{"formula": "Au3Ag4", "sg": "Immm", "xc": "EAM (force field)", "cell volume V [Å³]": 234.8, "number of formula units Z": 2, "volume per atom [Å³]": 16.77}